{"compound": "AgYSi", "space_group": "P-62m, hexagonal", "method": "r2SCAN meta-GGA", "total spin moment [μB per formula unit]": 0.00}
{"compound": "W5B2C3", "space_group": "P-6m2, hexagonal", "method": "r2SCAN meta-GGA", "total spin moment [μB per formula unit]": 0.00}
{"compound": "monoclinic sodium nickel oxide", "method": "SCAN", "remark": "other calculations of this phase find no net moment", "total spin moment [μB per formula unit]": 1.0}
{"compound": "beta-manganese monoboride", "method": "TM", "total spin moment [μB per formula unit]": 1.92}
{"compound": "PbAgF6", "space_group": "P42/m, tetragonal", "method": "r2SCAN meta-GGA", "total spin moment [μB per formula unit]": 1.00}
{"compound": "LuPaO4", "space_group": "C2/m", "method": "r2SCAN meta-GGA", "total spin moment [μB per formula unit]": 0.00}
{"compound": "niobium arsenide", "space_group": "I41md, tetragonal", "method": "r2SCAN meta-GGA", "total spin moment [μB per formula unit]": 0.00}
{"compound": "Pd31FeLa16B32C16", "space_group": "I-42m, tetragonal", "method": "r2SCAN meta-GGA", "remark": "the magnetic order is undecided", "total spin moment [μB per formula unit]": 1.72}
{"compound": "Pd7Te3", "space_group": "C2/m, monoclinic", "method": "r2SCAN meta-GGA", "total spin moment [μB per formula unit]": 0.00}
{"compound": "Be7BP3", "space_group": "I213, cubic", "method": "r2SCAN meta-GGA", "total spin moment [μB per formula unit]": 0.00}
{"compound": "Ta11AlN12", "space_group": "R32, rhombohedral", "method": "DFT-LDA", "total spin moment [μB per formula unit]": 0.00}
{"compound": "PdPtFe2", "space_group": "P4/mmm, tetragonal", "method": "r2SCAN+SOC", "total spin moment [μB per formula unit]": 7.05}
{"compound": "cubic ruthenium tetroxide", "method": "r2SCAN meta-GGA", "total spin moment [μB per formula unit]": 0.00}
{"compound": "SnCo3Y3", "space_group": "Cmcm, orthorhombic", "method": "r2SCAN meta-GGA", "remark": "another spin order may be lower", "total spin moment [μB per formula unit]": 2.41}
{"compound": "Sn3Ge2As2Te5", "space_group": "P3m1", "method": "rev-vdW-DF2", "total spin moment [μB per formula unit]": 0.00}
{"compound": "Na2ScCrO4", "space_group": "P2/m", "method": "DFT (PBEsol)", "remark": "another spin order may be lower", "total spin moment [μB per formula unit]": 3.00}
{"compound": "Ca2AlAsO6", "space_group": "P21/c", "method": "r2SCAN meta-GGA", "total spin moment [μB per formula unit]": 0.00}
{"compound": "In8MgSr", "space_group": "P4/m, tetragonal", "method": "DFT (PBEsol)", "total spin moment [μB per formula unit]": 0.00}
{"compound": "NaRbCsAs7", "space_group": "P1, triclinic", "method": "r2SCAN meta-GGA", "total spin moment [μB per formula unit]": 0.00}
{"compound": "InTh", "space_group": "I41/amd, tetragonal", "method": "r2SCAN meta-GGA", "total spin moment [μB per formula unit]": 0.3}
{"compound": "Zr3PrF15", "space_group": "R3m, rhombohedral", "method": "r2SCAN meta-GGA", "remark": "4f moments left out", "total spin moment [μB per formula unit]": 0.00}
{"compound": "Zr2N2Se", "space_group": "P63/mmc, hexagonal", "method": "r2SCAN+rVV10", "total spin moment [μB per formula unit]": 0.00}
{"compound": "Cd3MnZn2O6", "space_group": "Cm", "method": "DFT (PBE)", "remark": "another spin order may be lower", "total spin moment [μB per formula unit]": 4.78}
{"compound": "chromium diboride", "space_group": "R-3m, rhombohedral", "method": "r2SCAN meta-GGA", "total spin moment [μB per formula unit]": 0.00}
{"compound": "PbTi2C MAX phase", "method": "r2SCAN meta-GGA", "total spin moment [μB per formula unit]": 0.00}
{"compound": "nickel beryllide", "space_group": "Pm-3m, cubic", "method": "DFT (PBEsol)", "total spin moment [μB per formula unit]": 0.00}
{"compound": "InSrIO6", "space_group": "P312, trigonal", "method": "HSE06+D3", "total spin moment [μB per formula unit]": 0.00}
{"compound": "GaTeCl", "space_group": "Pnnm, orthorhombic", "method": "vdW-DF3-opt2", "total spin moment [μB per formula unit]": 0.00}
{"compound": "Sc16Mo7TeO48", "space_group": "Fmmm", "method": "r2SCANh", "total spin moment [μB per formula unit]": 0.00}
{"compound": "SnRhNb6", "space_group": "Pm-3, cubic", "method": "r2SCAN meta-GGA", "total spin moment [μB per formula unit]": 0.00}
{"compound": "ReNbTe4", "space_group": "Pmma, orthorhombic", "method": "r2SCAN+rVV10", "total spin moment [μB per formula unit]": 0.00}
{"compound": "OsLi3O4", "space_group": "Fdd2, orthorhombic", "method": "r2SCAN meta-GGA", "total spin moment [μB per formula unit]": 0.00}